DFT results

Rh5Cd [P4/mmm], +1.2% uniaxial strain along [110]
functional: PBEsol
lowest optical phonon at the zone centre (negative if imaginary): 82.46 cm⁻¹

trigonal As₂B₃Ga₅N₆ [P3m1]
functional: r2SCAN
lowest optical phonon at the zone centre (negative if imaginary): 29.80 cm⁻¹

tetragonal intermetallic Ti₂TaBi [P4/mmm]
functional: PBEsol
lowest optical phonon at the zone centre (negative if imaginary): 102.1 cm⁻¹

trigonal NbSSe₃Sn [P3m1]
functional: r2SCAN+D3(BJ)
lowest optical phonon at the zone centre (negative if imaginary): 25.71 cm⁻¹

cubic CHf₃N₃Zr [Pm-3m]
functional: SOGGA
lowest optical phonon at the zone centre (negative if imaginary): 154.9 cm⁻¹

orthorhombic intermetallic Fe₅CoNi₆ [Immm]
functional: PET-OMat-S (machine-learned potential)
lowest optical phonon at the zone centre (negative if imaginary): 131.1 cm⁻¹

cubic intermetallic TiTaNbIr [F-43m]
functional: optB88-vdW
lowest optical phonon at the zone centre (negative if imaginary): 148.1 cm⁻¹

rhombohedral intermetallic HfZr₃Zn₂Al₆ [R3m]
functional: PET-OMat-S (machine-learned potential)
lowest optical phonon at the zone centre (negative if imaginary): 103.7 cm⁻¹

tetragonal ordered Ge₀.₂₅Si₀.₇₅C [P-4m2], +3% uniaxial strain parallel to [001]
functional: r2SCAN
lowest optical phonon at the zone centre (negative if imaginary): 210.1 cm⁻¹
mean electronic relative permittivity: 6.839
long-wavelength refractive index (mean over directions): 2.615

tetragonal CGe₄Si₅ [I-4m2], under an applied pressure of 12 GPa
functional: PBEsol
lowest optical phonon at the zone centre (negative if imaginary): 42.50 cm⁻¹

orthorhombic intermetallic CaYAg₂Ga₄ [Amm2]
functional: PBEsol
lowest optical phonon at the zone centre (negative if imaginary): 75.94 cm⁻¹
electron-phonon coupling constant λ: 0.273
electrons' mean free path at 300 K: 10.64 nm

tetragonal intermetallic TiVZn₄ [P4/mmm]
functional: MACE-MPA-0 (machine-learned potential)
lowest optical phonon at the zone centre (negative if imaginary): 85.39 cm⁻¹

In4AsSb3 [Pmm2], +2% biaxial strain in the (001) plane, other dimensions held
functional: r2SCAN
lowest optical phonon at the zone centre (negative if imaginary): 42.97 cm⁻¹

monoclinic Al₄N₃P [Cm], under +1.5% shear between [010] and [100]
functional: r2SCAN
lowest optical phonon at the zone centre (negative if imaginary): 159.9 cm⁻¹

tetragonal BaCu₂NSi₂ [I4/mmm]
functional: r2SCAN
lowest optical phonon at the zone centre (negative if imaginary): 100.6 cm⁻¹

trigonal S₄Se₂TiV₂ [P-3m1]
functional: rVV10
lowest optical phonon at the zone centre (negative if imaginary): 25.63 cm⁻¹